At the r2SCAN+rVV10 level, CrPSeS3 (space group C2/m, #12) shows a centre-to-centre layer separation in the crystal of 6.18 Å and a closest interlayer contact distance of 3.65 Å.

At the r2SCAN+rVV10 level, CuSr2Ba (space group Cmcm, #63) shows a centre-to-centre layer separation in the crystal of 7.22 Å and a closest interlayer contact distance of 4.48 Å.

According to r2SCAN+U+rVV10, Mo2KO2Cl6 (space group C2/m, #12) has a centre-to-centre layer separation in the crystal of 5.83 Å and a closest interlayer contact distance of 3.57 Å.